Simulation summary

DFT-PBEsol run on BaZn2Sn (R-3m) finished: lowest ω_opt(Γ) (< 0 if imaginary) = 42.58 cm-1
DFT-PBEsol run on Cd2AsI (I-42d), at 1 GPa finished: lowest ω_opt(Γ) (< 0 if imaginary) = 24.79 cm-1
DFT-PBEsol run on CdLa₂O₆V (R3̄), on the lattice of MgLa2VO6 finished: lowest ω_opt(Γ) (< 0 if imaginary) = -67.97 cm-1
DFT (LDA) run on Heusler InPd₂Zr finished: lowest ω_opt(Γ) (< 0 if imaginary) = 85.57 cm-1
MACE-MPA-0 (machine-learned potential) run on CuInO₃SeSr₂ (P4/nmm) finished: lowest ω_opt(Γ) (< 0 if imaginary) = -80.00 cm-1
DFT-r2SCAN run on CdZn2Se3 (P3m1), at 4.5 GPa finished: lowest ω_opt(Γ) (< 0 if imaginary) = 30.42 cm-1
DFT-r2SCAN run on AlB2 (P6/mmm), +0.5% uniaxial strain along [0001] finished: lowest ω_opt(Γ) (< 0 if imaginary) = 296.6 cm-1
DFT-PBEsol run on MgAg3 (Pmmn) finished: lowest ω_opt(Γ) (< 0 if imaginary) = 73.83 cm-1, 589 nm reflectivity = 89.16 %, k at 589 nm = 4.284, k at 193 nm = 1.331
DFT-PBEsol run on CoFe₂Ni₂Pt (P4mm), -2.4% biaxial strain in the (110) plane finished: lowest ω_opt(Γ) (< 0 if imaginary) = 80.27 cm-1
PET-OMAD-S (machine-learned potential) run on CN₃Nb₂Zr₂ (P4mm) finished: lowest ω_opt(Γ) (< 0 if imaginary) = 113.8 cm-1
r2SCAN+D3(BJ)-ATM run on BLiSe₂ (I4̄2d) finished: lowest ω_opt(Γ) (< 0 if imaginary) = 95.18 cm-1, average electronic part of the relative permittivity = 5.800, orientationally averaged refractive index in the long-wavelength limit = 2.408, refractive index difference n_e − n_o = 0.016
DFT-r2SCAN run on Ti₂W (I4/mmm), +1.5% biaxial strain in the (001) plane finished: lowest ω_opt(Γ) (< 0 if imaginary) = 155.4 cm-1
MACE-MPA-0+D3(BJ) (machine-learned potential) run on Ca₂Cl₆Sr (P6̄2m) finished: lowest ω_opt(Γ) (< 0 if imaginary) = -72.49 cm-1
DFT-r2SCAN run on As₂Ga₃InP₂ (P3m1) finished: lowest ω_opt(Γ) (< 0 if imaginary) = 48.75 cm-1
DFT-r2SCAN run on Rb2MgSiS4 (I-42m) finished: lowest ω_opt(Γ) (< 0 if imaginary) = 54.22 cm-1
PET-OMat-S (machine-learned potential) run on Sn2In2Te5 (Cm) finished: lowest ω_opt(Γ) (< 0 if imaginary) = -32.64 cm-1
DFT-PBEsol run on CoCu₈ (I4/mmm) finished: lowest ω_opt(Γ) (< 0 if imaginary) = 153.8 cm-1
DFT-HSE06 run on pyrochlore Sc2Si2O7 (Fd-3m), at 8 GPa finished: lowest ω_opt(Γ) (< 0 if imaginary) = 61.51 cm-1
MACE-MPA-0 (machine-learned potential) run on rhombohedral BiFeO₃ (R3c), -1.5% uniaxial strain along [0001], other dimensions held finished: lowest ω_opt(Γ) (< 0 if imaginary) = 84.18 cm-1
DFT-r2SCAN run on Co₄P₄S₃Se (R3), +2.4% biaxial strain in the (10-10) plane, other dimensions held finished: lowest ω_opt(Γ) (< 0 if imaginary) = 179.7 cm-1, average electronic part of the relative permittivity = 18.12, orientationally averaged refractive index in the long-wavelength limit = 4.257
DFT-PBEsol run on Cd₂Ge₂P₃Sb (C2) finished: lowest ω_opt(Γ) (< 0 if imaginary) = 48.53 cm-1
PET-OMat-S (machine-learned potential) run on Fe₇N₂Ni (I4/mmm) finished: lowest ω_opt(Γ) (< 0 if imaginary) = 91.60 cm-1
PET-OMat-S (machine-learned potential) run on Al₂TaW (Pm) finished: lowest ω_opt(Γ) (< 0 if imaginary) = 120.8 cm-1
MACE-MPA-0 (machine-learned potential) run on L12 MnZn₃ (Pm3̄m) (remark: not the ground state) finished: lowest ω_opt(Γ) (< 0 if imaginary) = 126.4 cm-1
PET-OMat-S+D3(BJ) (machine-learned potential) run on GaLiS₂ (I4̄2d) finished: lowest ω_opt(Γ) (< 0 if imaginary) = 114.5 cm-1
PET-OMat-S (machine-learned potential) run on CaPd₂Sn (R3̄m), +1.5% uniaxial strain along [1-100] finished: lowest ω_opt(Γ) (< 0 if imaginary) = 71.18 cm-1
DFT-r2SCAN run on AlKSe₂ (I4̄2d) finished: lowest ω_opt(Γ) (< 0 if imaginary) = 52.54 cm-1, average electronic part of the relative permittivity = 4.239, orientationally averaged refractive index in the long-wavelength limit = 2.059, refractive index difference n_e − n_o = -0.064
DFT-r2SCAN run on tetragonal perovskite BaO₃Pb, +1% biaxial strain in the (100) plane finished: lowest ω_opt(Γ) (< 0 if imaginary) = -45.74 cm-1
DFT-r2SCAN run on HfMgPd₂ (Fm3̄m), +3% biaxial strain in the (111) plane finished: lowest ω_opt(Γ) (< 0 if imaginary) = 79.12 cm-1
optPBE-vdW run on CdMgSTe (P3m1), +0.5% uniaxial strain along [0001] finished: lowest ω_opt(Γ) (< 0 if imaginary) = 39.18 cm-1
DFT-PBEsol run on In2BBi3 (Cm) finished: lowest ω_opt(Γ) (< 0 if imaginary) = -27.54 cm-1
DFT-PBEsol run on Ba₄CaTe₅ (I4/mmm), +1.6% biaxial strain in the (110) plane finished: lowest ω_opt(Γ) (< 0 if imaginary) = 25.42 cm-1